First-principles data

Task: estimate the hybrid DFT (HSE06) result for Ru2Cu3Al5 in C2/m.
Answer: conventional cell volume (Z = 2) 280.9 Å³

Task: estimate the DFT (r2SCAN) result for Cs2YAlO4 in No. 29.
Answer: unit cell volume 1287 Å³ and number of atoms in the cell 64

Q: What does DFT (r2SCAN) give for CsLiWO4 in No. 82?
A: The unit-cell volume (Z = 2) is 308.1 Å³.

Q: What does SevenNet-l3i5+D3(BJ) (machine-learned potential) give for La4ScAlLu2O12 in No. 8?
A: The unit cell volume (Z = 2) is 563.6 Å³.

Task: estimate the DFT (r2SCAN) result for RuAl2 in I4/mmm.
Answer: unit-cell volume (6 atoms) 82.31 Å³

Task: estimate the HSE12s result for Ti2O in No. 58.
Answer: unit cell volume (6 atoms) 70.54 Å³

Q: What does PBE0 give for Be2CuGaSe4 in No. 121?
A: The volume of the conventional unit cell (Z = 2) is 311.4 Å³.

Q: What does r²SCAN+rVV10 give for GaSbTe in No. 166?
A: The conventional cell volume (hexagonal axes) is 576.4 Å³, the number of atoms in the cell is 18 and the volume per atom is 32.02 Å³.

Q: What does DFT (LDA) give for Zr3Si in Pm-3n?
A: The cell volume V is 151.9 Å³ and the number of formula units Z is 2.

Task: estimate the PET-MAD-S 1.6 (machine-learned potential) result for HfTiAl4 in No. 216.
Answer: cell volume V 393.6 Å³, number of formula units Z 4 and volume per atom 16.40 Å³

Task: estimate the DFT (r2SCAN) result for Mn3B4 in Immm.
Answer: volume of the unit cell 114.1 Å³ and number of formula units Z 2

Task: estimate the DFT (LDA) result for Rh5Sn in Cmmm.
Answer: unit cell volume 169.7 Å³ and number of atoms in the cell 12